r2SCAN predicts that cubic Ti$_2$VMo (space group Fm$\bar{3}$m) has an average Bader charge of Ti of 0.96 e, an average Bader charge of V of -0.06 e and an average Bader charge of Mo of -1.87 e.
r2SCAN predicts that rhombohedral Y$_3$TiFe$_8$ (space group R3m) has an average Bader charge of Y of 1.42 e, an average Bader charge of Ti of 1.06 e and an average Bader charge of Fe of -0.66 e.
r2SCAN+rVV10 gives HgTl4OSe (space group P21/m) an average Bader charge of Hg of -0.10 e, an average Bader charge of Tl of 0.54 e, an average Bader charge of O of -1.15 e and an average Bader charge of Se of -0.89 e.
r2SCAN+rVV10 gives rhombohedral Pt$_2$Te$_3$ (space group R$\bar{3}$m) an average Bader charge of Pt of -0.41 e and an average Bader charge of Te of 0.28 e.
r2SCAN+rVV10 predicts that monoclinic Ru(NH$_3$)$_4$(HSO$_3$)$_2$ (space group P2$_1$/c) has an average Bader charge of Ru of 0.95 e, an average Bader charge of O of -1.35 e, an average Bader charge of N of -1.13 e, an average Bader charge of H of 0.46 e and an average Bader charge of S of 2.60 e.
r2SCAN gives rhombohedral Na$_2$BaV$_2$O$_7$ (space group R32) an average Bader charge of Na of 0.90 e, an average Bader charge of Ba of 1.69 e, an average Bader charge of V of 2.25 e and an average Bader charge of O of -1.14 e.
r2SCAN+rVV10 gives hexagonal ordered K$_2$NaSb$_{0.5}$As$_{0.5}$ (space group P$\bar{6}$m2) an average Bader charge of K of 0.70 e, an average Bader charge of Na of 0.75 e, an average Bader charge of Sb of -2.15 e and an average Bader charge of As of -2.16 e.
r2SCAN predicts that tetragonal TiTaSb (space group I4/mmm) has an average Bader charge of Ti of 1.15 e, an average Bader charge of Ta of 0.23 e and an average Bader charge of Sb of -1.38 e.
r2SCAN+rVV10 gives tetragonal FrYSe$_4$ (space group P4/nbm) an average Bader charge of Fr of 0.80 e, an average Bader charge of Y of 1.93 e and an average Bader charge of Se of -0.68 e.
r2SCAN predicts that orthorhombic Ti$_2$BC (space group Cmcm) has an average Bader charge of Ti of 1.62 e, an average Bader charge of B of -1.28 e and an average Bader charge of C of -1.96 e.
r2SCAN gives hexagonal Sc$_4$AuC$_2$As (space group P$\bar{6}$m2) an average Bader charge of Sc of 1.70 e, an average Bader charge of Au of -1.05 e, an average Bader charge of C of -2.18 e and an average Bader charge of As of -1.38 e.
r2SCAN gives orthorhombic Y$_7$C$_2$Sb$_3$ (space group Cmmm) an average Bader charge of Y of 1.52 e, an average Bader charge of C of -2.34 e and an average Bader charge of Sb of -1.97 e.
r2SCAN predicts that orthorhombic EuYNi$_2$Ge$_4$ (space group Amm2) has an average Bader charge of Eu of 1.34 e, an average Bader charge of Y of 1.72 e, an average Bader charge of Ni of -0.53 e and an average Bader charge of Ge of -0.50 e.
r2SCAN predicts that monoclinic Ni$_4$Ir$_3$Zn (space group C2/m) has an average Bader charge of Ni of 0.17 e, an average Bader charge of Ir of -0.41 e and an average Bader charge of Zn of 0.57 e.
r2SCAN+rVV10 gives Sn2SeS (space group P21/m) an average Bader charge of Sn of 0.94 e, an average Bader charge of Se of -0.88 e and an average Bader charge of S of -1.01 e.
r2SCAN+rVV10 gives monoclinic K$_4$Cu$_8$Te$_{11}$ (space group C2/m) an average Bader charge of K of 0.80 e, an average Bader charge of Cu of 0.16 e and an average Bader charge of Te of -0.41 e.
r2SCAN gives trigonal Sc$_2$Pd$_3$Al (space group P$\bar{3}$m1) an average Bader charge of Sc of 1.62 e, an average Bader charge of Pd of -1.48 e and an average Bader charge of Al of 1.20 e.
r2SCAN gives hexagonal HfZnAl (space group P6$_3$/mmc) an average Bader charge of Hf of 1.15 e, an average Bader charge of Zn of -1.51 e and an average Bader charge of Al of 0.36 e.
r2SCAN+rVV10 gives C10H14B2Cl4CuN2O4 (space group P-1) an average Bader charge of Cl of -0.65 e.
r2SCAN gives tetragonal Zr$_8$Bi (space group I4/mmm) an average Bader charge of Zr of 0.19 e and an average Bader charge of Bi of -1.45 e.
r2SCAN+rVV10 gives monoclinic BaAl$_2$Cl$_8$ (space group P2/c) an average Bader charge of Ba of 1.64 e, an average Bader charge of Al of 2.46 e and an average Bader charge of Cl of -0.82 e.
r2SCAN+rVV10 gives monoclinic Na$_3$PuSb$_2$Te$_6$ (space group C2/m) an average Bader charge of Na of 0.85 e, an average Bader charge of Pu of 1.60 e, an average Bader charge of Sb of 0.74 e and an average Bader charge of Te of -0.94 e.
r2SCAN+U predicts that CsCeIn2Br6 (space group R3) has an average Bader charge of Cs of 0.87 e, an average Bader charge of Ce of 1.99 e, an average Bader charge of In of 0.75 e and an average Bader charge of Br of -0.73 e.
r2SCAN predicts that tetragonal Fe$_2$NiGaN (space group P4/mmm) has an average Bader charge of Fe of 0.58 e, an average Bader charge of Ni of 0.20 e, an average Bader charge of Ga of 0.05 e and an average Bader charge of N of -1.42 e.
r2SCAN predicts that cubic NaEuIrH$_6$ (space group F$\bar{4}$3m) has an average Bader charge of Na of 0.86 e, an average Bader charge of Eu of 1.51 e, an average Bader charge of Ir of -0.03 e and an average Bader charge of H of -0.39 e.
r2SCAN+rVV10 gives triclinic Na$_2$AgICl$_6$ (space group P1) an average Bader charge of Na of 0.89 e, an average Bader charge of Ag of 0.64 e, an average Bader charge of I of 1.08 e and an average Bader charge of Cl of -0.58 e.
r2SCAN+rVV10 predicts that rhombohedral AuRhTe$_2$ (space group R$\bar{3}$m) has an average Bader charge of Au of -0.18 e, an average Bader charge of Rh of -0.12 e and an average Bader charge of Te of 0.15 e.
r2SCAN gives orthorhombic YRu$_2$Al$_{10}$ (space group Cmcm) an average Bader charge of Y of 1.59 e, an average Bader charge of Ru of -5.41 e and an average Bader charge of Al of 0.92 e.
r2SCAN gives Co2SbAs (space group Pmma) an average Bader charge of Co of 0.01 e, an average Bader charge of Sb of 0.28 e and an average Bader charge of As of -0.31 e.
r2SCAN gives tetragonal Ba$_2$LaCu$_3$O$_7$ (space group P4mm) an average Bader charge of Ba of 1.55 e, an average Bader charge of La of 2.11 e, an average Bader charge of Cu of 1.12 e and an average Bader charge of O of -1.22 e.
r2SCAN gives tetragonal FeIr$_2$ (space group I4/mmm) an average Bader charge of Fe of 0.72 e and an average Bader charge of Ir of -0.36 e.
r2SCAN+rVV10 gives trigonal ordered CdTe$_{0.2}$Se$_{0.8}$ (space group P3m1) an average Bader charge of Cd of 0.78 e, an average Bader charge of Te of -0.61 e and an average Bader charge of Se of -0.82 e.